Calculated properties

formula & space group & case & method & remark & result \\
\hline
rubidium hexafluorobromate(V) (RbBrF$_6$) & R$\bar{3}$m, No. 166 & electron transport & r2SCAN + SOC & The electrons are so heavy that they may hop rather than move in bands, which the calculation assumes & S at carrier concentration 1e+18 cm⁻³ and T = 300 K -780 μV/K; S at carrier concentration 1e+19 cm⁻³ and T = 300 K -581 μV/K; S at carrier concentration 1e+20 cm⁻³ and T = 300 K -383 μV/K; S at carrier concentration 1e+21 cm⁻³ and T = 300 K -185 μV/K \\
KBaLaBr$_6$ & P$\bar{3}$1c, No. 163 & - & r2SCAN+rVV10 & - & energy above the convex hull 108 meV per atom; cohesive energy per atom 4.03 eV/atom; D$_{calc}$ 3.66 g cm⁻³ \\
C$_7$H$_8$OS$_2$ & Pca2$_1$, No. 29 & - & r2SCAN + SOC & - & magnitude of the valence-band spin splitting 0.00 meV; CB spin splitting 0.00 meV \\
LaSc2Al & P4/mmm & - & r2SCAN & - & unscreened Drude ħω_p 3.21 eV; first (lowest) plasmon energy 12.29 eV; −Re(ε)/Im(ε) at a wavelength of 633 nm 0.30; total solar absorptance of an opaque surface 36 %; VLT (10 nm film) 20 %; ⟨ε$_2$^inter⟩ (800–2500 nm) 46 \\
Mn$_2$IrCo$_2$PtAl$_2$ & P$\bar{4}$m2, No. 115 & - & AM05 & - & electronic density of states near the Fermi level (within about 0.2 eV) 0.345 states/eV per atom; electron spin polarization in an energy window around E$_F$ 90.86 %; maximum local spin moment 3.157 μ_B \\
Fe$_3$GaSi$_2$ & P6/mmm, No. 191 & +0.8% (0001) biaxial strain & HSE03 & - & magnetic moment 0.0 μB per atom \\
Ca$_2$PbFeCl$_8$ & P2/m, No. 10 & - & r2SCAN+U+rVV10 & - & V$_{zz}$ at the Fe nucleus 20.1 ×10²¹ V/m²; quadrupole asymmetry parameter for iron 0.16 \\
Ba2Bi2Se5 & P-3m1 & - & r2SCAN+rVV10 & - & splitting of the top two valence bands 0.93 eV \\
LaAl$_5$ & P6/mmm, No. 191 & - & r2SCAN & - & reflectance at a wavelength of 450 nm 69 %; reflectance at a wavelength of 550 nm 69 %; reflectance at a wavelength of 633 nm 69 %; reflectance at a wavelength of 650 nm 70 % \\
C4H7ClN2Na2O4S & Imma & - & r2SCAN+rVV10 & - & mean force-constant self-term for Cl 56 N/m \\
TlAg$_2$CuF$_8$ & I$\bar{4}$, No. 82 & - & r2SCAN & - & effective density of states in the valence band at room temperature 6.7e+20 per cm³; VB1–VB2 splitting in the spin channel of the VBM 0.13 eV; absolute energy difference between the majority- and minority-spin VBMs 0.08 eV \\
VNbO$_4$ & P2$_1$/m, No. 11 & - & PBEsol & - & V/N 18 Å³/atom \\